crystal	symmetry	system	functional	remark	result
tetragonal P4 Si1 Sn1 Zn2	No. 82	antimony replacing tin	r2SCAN with HSE06 band edges	-	zero-phonon transition energy for hole capture by the q = 0 defect 1.40 eV; reorganization energy for hole capture by the q = 0 defect 0.23 eV; average phonon energy ⟨ħω⟩ for hole trapping at a defect of charge 0 36 meV; lower bound on the Huang–Rhys factor S for hole capture in charge state 0 6.4; classical barrier ΔEb for non-radiative hole capture in the 0 charge state 1.50 eV; Eem (radiative h⁺ capture, initial charge 0) 1.17 eV
anticotunnite lithium oxide	-	nitrogen replacing oxygen	r2SCAN with HSE06 band edges	-	zero-phonon line energy E_ZPL for capture of an electron by the defect with charge 0 4.81 eV; mean phonon energy of the q → q − 1 electron-capture transition with q = 0 78 meV; peak photon energy emitted if electron capture by the 0 charge state is radiative 3.59 eV
orthorhombic Ca2 O4 Zr1	No. 55	chlorine replacing oxygen, on the 4g position, fractional coordinates 0.23, 0.04, 0	r2SCAN with HSE06 band edges	further charges may be stable	zero-phonon transition energy for hole capture by the q = 0 defect 4.74 eV; reorganization energy for hole capture by the q = 0 defect 1.02 eV; average phonon energy ⟨ħω⟩ for hole trapping at a defect of charge 0 65 meV; lower bound on the Huang–Rhys factor S for hole capture in charge state 0 15.8; classical barrier ΔEb for non-radiative hole capture in the 0 charge state 3.37 eV; Eem (radiative h⁺ capture, initial charge 0) 3.71 eV
tetragonal sodium borohydride (NaBH4)	No. 137	silicon replacing boron	r2SCAN with HSE06 band edges	-	zero-phonon transition energy for hole capture by the q = 0 defect 5.15 eV; reorganization energy for hole capture by the q = 0 defect 2.44 eV; average phonon energy ⟨ħω⟩ for hole trapping at a defect of charge 0 96 meV; lower bound on the Huang–Rhys factor S for hole capture in charge state 0 25.3; classical barrier ΔEb for non-radiative hole capture in the 0 charge state 0.75 eV; Eem (radiative h⁺ capture, initial charge 0) 2.71 eV
rhombohedral Ba2 O6 Sr1 W1	No. 148	hydrogen at an interstitial site	r2SCAN with HSE06 band edges	-	zero-phonon transition energy for hole capture by the q = 0 defect 3.90 eV; reorganization energy for hole capture by the q = 0 defect 0.99 eV; average phonon energy ⟨ħω⟩ for hole trapping at a defect of charge 0 77 meV; lower bound on the Huang–Rhys factor S for hole capture in charge state 0 12.9; classical barrier ΔEb for non-radiative hole capture in the 0 charge state 2.15 eV; Eem (radiative h⁺ capture, initial charge 0) 2.91 eV
h-yttrium indium oxide	-	oxygen monovacancy, multiplicity 6, Wyckoff letter c, fractional position 0.31, 0, 0.1	r2SCAN with HSE06 band edges	further charges may be stable	zero-phonon transition energy for hole capture by the q = +1 defect 2.78 eV; reorganization energy for hole capture by the q = +1 defect 1.01 eV; average phonon energy ⟨ħω⟩ for hole trapping at a defect of charge +1 46 meV; lower bound on the Huang–Rhys factor S for hole capture in charge state +1 22.0; classical barrier ΔEb for non-radiative hole capture in the +1 charge state 0.77 eV; Eem (radiative h⁺ capture, initial charge +1) 1.77 eV
hexagonal B1 Bi3 O9 Te1	No. 173	tellurium-on-bismuth antisite defect	r2SCAN with HSE06 band edges	-	zero-phonon transition energy for hole capture by the q = -3 defect 2.31 eV; reorganization energy for hole capture by the q = -3 defect 0.89 eV; average phonon energy ⟨ħω⟩ for hole trapping at a defect of charge -3 36 meV; lower bound on the Huang–Rhys factor S for hole capture in charge state -3 24.4; classical barrier ΔEb for non-radiative hole capture in the -3 charge state 0.57 eV; Eem (radiative h⁺ capture, initial charge -3) 1.43 eV
tetragonal tungsten oxytetrafluoride (WOF4)	No. 79	oxygen monovacancy	r2SCAN+rVV10 with HSE06 band edges	further charges may be stable	zero-phonon transition energy for hole capture by the q = +1 defect 3.17 eV; reorganization energy for hole capture by the q = +1 defect 1.10 eV; average phonon energy ⟨ħω⟩ for hole trapping at a defect of charge +1 103 meV; lower bound on the Huang–Rhys factor S for hole capture in charge state +1 10.7; classical barrier ΔEb for non-radiative hole capture in the +1 charge state 0.98 eV; Eem (radiative h⁺ capture, initial charge +1) 2.07 eV
AgSO3F	P21	Cd on Ag's site, site 2a at 0.21 0.53 0.22	r2SCAN with HSE06 band edges	-	zero-phonon transition energy for hole capture by the q = -1 defect 3.23 eV; reorganization energy for hole capture by the q = -1 defect 1.06 eV; average phonon energy ⟨ħω⟩ for hole trapping at a defect of charge -1 45 meV; Eem (radiative h⁺ capture, initial charge -1) 2.18 eV; emission bandwidth at 300 K for hole capture by a center of charge -1 0.61 eV
scheelite-type calcium molybdate	No. 88	manganese replacing molybdenum	HSE06 hybrid DFT	further charges may be stable	zero-phonon line energy E_ZPL for capture of an electron by the defect with charge 0 2.89 eV; structural relaxation energy after a defect of charge 0 captures an electron 1.05 eV; mean phonon energy of the q → q − 1 electron-capture transition with q = 0 87 meV; S (Huang–Rhys, lower bound) for e⁻ capture at q = 0 12.1; classical barrier for nonradiative electron capture in the 0 charge state 0.80 eV; peak photon energy emitted if electron capture by the 0 charge state is radiative 1.84 eV
Ba2YTaO6	Fm-3m	Ba vacancy	r2SCAN with HSE06 band edges	further charges may be stable; The perfect crystal gains by a distortion that a defect or a carrier set off in another calculation, so it is probably unstable at 0 K, and these numbers are for the undistorted form	zero-phonon line energy E_ZPL for capture of an electron by the defect with charge -1 4.14 eV; structural relaxation energy after a defect of charge -1 captures an electron 1.26 eV; mean phonon energy of the q → q − 1 electron-capture transition with q = -1 52 meV; S (Huang–Rhys, lower bound) for e⁻ capture at q = -1 24.2; classical barrier for nonradiative electron capture in the -1 charge state 1.65 eV; peak photon energy emitted if electron capture by the -1 charge state is radiative 2.88 eV
calcite-type indium borate	No. 167	carbon replacing oxygen	r2SCAN with HSE06 band edges	further charges may be stable	zero-phonon line energy E_ZPL for capture of an electron by the defect with charge +2 2.63 eV; classical barrier for nonradiative electron capture in the +2 charge state 0.00 eV